Task: estimate the r²SCAN+rVV10 with HSE06 band edges result for t-HfO2(100) covered by CoPt(100) (remark: this method failed a lab check: a barrier's change between two metals on one substrate).
Answer: n-type Schottky barrier height 2.41 eV and p-type Schottky barrier height 3.89 eV

Q: What does r²SCAN + SOC give for trigonal ordered Mg0.5Zn0.5Te (P3m1, no. 156)?
A: The Seebeck coefficient at zero doping and T = 900 K is -622 μV/K.

Task: estimate the SCAN result for trigonal PtPd2 (P-3m1, no. 164) (+3% isotropic strain within the (0001) plane).
Answer: theoretical energy gap 0.00 eV

Q: What does r2SCAN give for orthorhombic Y3Rh3InSn2 (Amm2, no. 38)?
A: The ⟨q_Bader⟩(Y) is 1.67 e, the ⟨q_Bader⟩(Rh) is -1.47 e, the ⟨q_Bader⟩(In) is -0.13 e and the ⟨q_Bader⟩(Sn) is -0.23 e.